DFT results

compound & method & remark & result \\
\hline
orthorhombic Sb$_2$S$_3$(100) on an orthorhombic RbO(011) substrate & r2SCAN+rVV10 with HSE06 band edges & - & valence offset (film less substrate) -0.97 eV; conduction offset (film less substrate) -2.69 eV \\
X$_1$-La$_2$SiO$_5$(100) on a cubic In$_2$O$_3$(100) substrate & r2SCAN+rVV10 with HSE06 band edges & - & valence offset (film less substrate) 0.139 eV; conduction offset (film less substrate) 3.78 eV \\
trigonal Li$_2$ZrF$_6$(10$\bar{1}$1) on a monoclinic BiVO$_4$(11$\bar{1}$) substrate, fit 2 & r2SCAN+rVV10 with HSE06 band edges & - & valence offset (film less substrate) -3.00 eV; conduction offset (film less substrate) 2.84 eV \\
SiC(110) (F$\bar{4}$3m) on a cubic Mg$_3$NF$_3$(100) substrate & r2SCAN+rVV10 with HSE06 band edges & - & valence offset (film less substrate) 1.89 eV; conduction offset (film less substrate) -1.37 eV \\
trigonal Rb$_2$PtC$_2$(10$\bar{1}$0) on a monoclinic ZrSe$_3$(001) substrate & r2SCAN+rVV10 with HSE06 band edges & - & valence offset (film less substrate) 0.411 eV; conduction offset (film less substrate) 0.953 eV \\
SiO$_2$(001) (P4$_1$2$_1$2) on a rhombohedral Bi$_2$Se$_3$(0001) substrate & r2SCAN+rVV10 with HSE06 band edges & - & valence offset (film less substrate) -3.18 eV \\
Pnma LaLuO3(100) on Pnma LaInO3(100) & r2SCAN+rVV10 with HSE06 band edges & - & valence offset (film less substrate) -0.156 eV; conduction offset (film less substrate) 2.05 eV \\
2H-AgAlO$_2$(10$\bar{1}$0) on a tetragonal Ba$_3$In$_2$O$_6$(001) substrate & r2SCAN+rVV10 with HSE06 band edges & - & valence offset (film less substrate) -0.74 eV; conduction offset (film less substrate) 0.02 eV \\
monoclinic Zn$_2$V$_2$O$_7$(021) on a cubic AlSb(110) substrate & r2SCAN+rVV10 with HSE06 band edges & - & valence offset (film less substrate) -3.15 eV; conduction offset (film less substrate) -1.25 eV \\
cubic CdSe(110) on an orthorhombic Sr$_3$GeO(100) substrate & r2SCAN+rVV10 with HSE06 band edges & - & valence offset (film less substrate) -1.24 eV; conduction offset (film less substrate) -0.51 eV \\
orthorhombic BaSi$_2$O$_5$(100) on a rhombohedral Al$_2$O$_3$(01$\bar{1}$2) substrate & r2SCAN+rVV10 with HSE06 band edges & - & valence offset (film less substrate) -1.17 eV; conduction offset (film less substrate) -2.68 eV \\
trigonal MgBe$_2$N$_2$(0001) on an antifluorite Li$_2$O(111) substrate & r2SCAN+rVV10 with HSE06 band edges & - & valence offset (film less substrate) 0.56 eV; conduction offset (film less substrate) -0.68 eV \\
I-42d MgGeP2(110) on P-3m1 ZrS2(0001) & r2SCAN+rVV10 with HSE06 band edges & - & valence offset (film less substrate) 0.935 eV; conduction offset (film less substrate) 1.35 eV \\
I-42d ZnSnAs2(110) on P-4m2 AlInP2(112) [zincblende (110)], fit 3 & r2SCAN+rVV10 & not checked against measurements & valence offset (film less substrate) 0.70 eV; conduction offset (film less substrate) -0.83 eV \\
hexagonal Al$_5$C$_3$N(0001) on an orthorhombic P(010) substrate & r2SCAN+rVV10 with HSE06 band edges & - & valence offset (film less substrate) -0.569 eV; conduction offset (film less substrate) 1.34 eV \\
Pnma Sb2S3(100) on Fm-3m Mg2Si(111) & r2SCAN+rVV10 with HSE06 band edges & - & valence offset (film less substrate) -1.43 eV; conduction offset (film less substrate) -0.181 eV \\
Pa-3 FeS2(100) on I4/mmm SrO2(001) & r2SCAN+rVV10 with HSE06 band edges & - & valence offset (film less substrate) -0.375 eV; conduction offset (film less substrate) -2.84 eV \\
cubic BAs(111)B on a hexagonal K$_3$P(10$\bar{1}$0) substrate & r2SCAN+rVV10 with HSE06 band edges & - & valence offset (film less substrate) 0.530 eV; conduction offset (film less substrate) 1.41 eV \\
rhombohedral MgTiO$_3$(10$\bar{1}$4) on a ferroelectric orthorhombic ZrO$_2$(110) substrate & r2SCAN+rVV10 with HSE06 band edges & - & valence offset (film less substrate) -0.73 eV; conduction offset (film less substrate) -0.96 eV \\
perovskite CaSnO$_3$(010) on a cubic SrTiO$_3$(100) substrate & r2SCAN+rVV10 & this method missed its lab check & valence offset (film less substrate) -0.57 eV; conduction offset (film less substrate) 0.45 eV \\
Cmcm La3TaO7(001) on P31c Si3N4(10-10) & r2SCAN+rVV10 with HSE06 band edges & - & valence offset (film less substrate) -1.46 eV; conduction offset (film less substrate) -2.67 eV \\
cubic TiPtSn(110) on a cubic SiGe(110) substrate & r2SCAN+rVV10 with HSE06 band edges & - & valence offset (film less substrate) -0.41 eV; conduction offset (film less substrate) -0.21 eV \\
orthorhombic GeSe(001) on a cubic GaSb(110) substrate & r2SCAN+rVV10 with HSE06 band edges & - & valence offset (film less substrate) -0.13 eV; conduction offset (film less substrate) 0.58 eV \\
Cmc21 Ge2ON2(110) on R-3m AgScO2(0001) & r2SCAN+rVV10 with HSE06 band edges & - & valence offset (film less substrate) -1.71 eV; conduction offset (film less substrate) -0.78 eV \\